[DFT (r2SCAN)] orthorhombic Mo2CoIr (Pmm2, no. 25): states at Fermi level with spin-orbit coupling = 0.79 per eV per atom